Simulation summary

r2SCAN gives hexagonal Laves phase TaV₂ a unit cell volume of 178.9 Å³ and a number of formula units Z of 4.